First-principles data

Calculations on VFe14Ge (space group Pm-3m) with r2SCAN yield a unit cell volume of 190.1 Å³ and a number of formula units Z of 1.
With HSE06, we obtain for V3Ge (space group P4/mmm) a unit cell volume of 52.68 Å³ and a number of atoms in the cell of 4.
With PBEsol, we obtain for cristobalite-type BPO4 (space group I-4) a volume of the unit cell of 127.8 Å³ and a number of formula units Z of 2.
Calculations on Mg2Y3Sn (space group P-3m1) with PET-OMat-S (machine-learned potential) yield a cell volume of 160.0 Å³, a number of atoms in the cell of 6 and a volume per atom of 26.67 Å³.
With r2SCAN, we obtain for C14 YbOs2 a volume of the conventional unit cell of 209.4 Å³, a number of formula units Z of 4 and a volume per atom of 17.45 Å³.
Calculations on ScPd2Si2 (space group I4/mmm) with r2SCAN yield a unit-cell volume of 159.9 Å³, a number of atoms in the cell of 10 and a volume per atom of 15.99 Å³.
Calculations on LiErS2 (space group R-3m) with r2SCAN yield a conventional cell volume (hexagonal axes) of 238.8 Å³ and a number of atoms in the cell of 12.
With MACE-MPA-0 (machine-learned potential), we obtain for Lu4Sc2Zn5Si (space group Cm) a volume of the unit cell of 482.1 Å³ and a number of atoms in the cell of 24.
With PBEsol, we obtain for shandite Ni3Sn2S2 a unit cell volume (hexagonal axes) of 331.9 Å³ and a number of formula units Z of 3.
With MACE-MPA-0 (machine-learned potential), we obtain for SnGe2SiO8 (space group P-1) a cell volume of 119.2 Å³ and a number of atoms in the cell of 12.
With r2SCAN, we obtain for LiCu (space group Fd-3m) a cell volume V (16 atoms) of 200.2 Å³ and a volume per atom of 12.51 Å³.
With r2SCAN, we obtain for NaVO2(OH)2 (space group Fdd2) a unit cell volume (64 atoms) of 702.7 Å³.
With MACE-MPA-0 (machine-learned potential), we obtain for TiAl3O6 (space group R3) a conventional cell volume (hexagonal axes, Z = 3) of 275.1 Å³.
With r2SCAN+SOC, we obtain for VPd2Au2 (space group I4/mmm) a cell volume V (Z = 2) of 155.0 Å³.
With HSE06, we obtain for Bi2CdS4 (space group C2/m) a conventional cell volume (Z = 4) of 713.4 Å³.
Calculations on Mo2GaB2 (space group Pmmn) with r2SCAN yield a unit-cell volume of 110.7 Å³ and a number of atoms in the cell of 10.
Calculations on Hf4Sn3 (space group P6/mmm) with PET-OMat-S (machine-learned potential) yield a cell volume (Z = 1) of 156.4 Å³ and a volume per atom of 22.34 Å³.
With PET-OMat-S (machine-learned potential), we obtain for theta-Ni2Si (space group P63/mmc) a unit cell volume (Z = 2) of 65.68 Å³.
With r2SCAN, we obtain for KLaGeSe4 (space group P2_1) a unit cell volume of 427.6 Å³ and a number of atoms in the cell of 14.
With r2SCAN+SOC, we obtain for MgMo2Rh3 (space group P4/mmm) a unit cell volume (6 atoms) of 87.75 Å³ and a volume per atom of 14.63 Å³.
With SevenNet-0 (machine-learned potential), we obtain for Li2AgPS4 (space group I-42m) a cell volume of 329.3 Å³, a number of atoms in the cell of 16 and a volume per atom of 20.58 Å³.
Calculations on Sr15LaAcHf15O48 (space group P1) with r2SCAN0 yield a volume of the conventional unit cell of 1102 Å³, a number of formula units Z of 1 and a volume per atom of 13.77 Å³.
Calculations on V5S4 (space group I4/m) with r2SCAN yield a cell volume of 252.9 Å³ and a number of formula units Z of 2.
With PBEsol, we obtain for GaP (space group R-3m) a conventional cell volume (hexagonal axes) of 242.3 Å³ and a number of formula units Z of 6.